DFT results

- InCu [P63/mmc, #194], uniaxial strain ∥ [1-100]: -1.5%: HSE (remark: doubtful: the k-mesh, or the interpolation on it, may be too coarse) lowest optical phonon at the zone centre (negative if imaginary) 98.98 cm⁻¹
- V3Ta2N5 [P-6m2, #187]: GGA-PBEsol lowest optical phonon at the zone centre (negative if imaginary) 96.22 cm⁻¹
- NbTiP2 [P-3m1, #164]: GGA-PBEsol lowest optical phonon at the zone centre (negative if imaginary) 214.4 cm⁻¹, resistivity from phonons at 300 K (in the basal plane) 28.29 μΩ cm, resistivity from phonons at 300 K (along c) 26.69 μΩ cm, electron-phonon coupling constant λ 0.365, electrons' mean free path at 300 K 4.609 nm
- AlAg2Sc3 [P-3m1, #164]: GGA-PBEsol lowest optical phonon at the zone centre (negative if imaginary) 59.12 cm⁻¹, resistivity from phonons at 300 K (in the basal plane) 42.99 μΩ cm, resistivity from phonons at 300 K (along c) 75.54 μΩ cm, electron-phonon coupling constant λ 0.407, electrons' mean free path at 300 K 3.474 nm
- MoNb3S8 [R3m, #160], (0001) in-plane biaxial strain of +1.5%: r2SCAN+D3(BJ) lowest optical phonon at the zone centre (negative if imaginary) 59.60 cm⁻¹
- α-tantalum hemicarbide: DFT-LDA lowest optical phonon at the zone centre (negative if imaginary) 132.1 cm⁻¹
- Ag3Au2 [R-3m, #166]: EAM (force field) lowest optical phonon at the zone centre (negative if imaginary) 32.22 cm⁻¹
- WVSe2Te2 [P-6m2, #187]: r2SCAN+rVV10 lowest optical phonon at the zone centre (negative if imaginary) 21.34 cm⁻¹